Computed values

- cubic perovskite MnSrO3: DFT-r2SCAN mass of Mg taken up in step 1 relative to initial sample mass 6.4 %
- Hf3Pd2In3 (space group P-62m): DFT-r2SCAN mass of Mg taken up in step 1 relative to initial sample mass 0.9 %